Calculated properties

| compound | symmetry | method | result |
|---|---|---|---|
| AuNa$_{3}$ | Fm$\bar{3}$m | PBE | unit-cell volume (16 atoms) 396.6 Å³ |
| Cu2HgSnTe4 | Ama2 | HSE06 | unit-cell volume 971.7 Å³; number of formula units Z 4 |
| AsGaO$_{3}$ | P4mm | rev-vdW-DF2 | unit cell volume 59.45 Å³; number of formula units Z 1 |
| Ga$_{2}$Zn$_{2}$MgBa | P$\bar{3}$m1 | OFR2 | unit cell volume (Z = 1) 128.4 Å³ |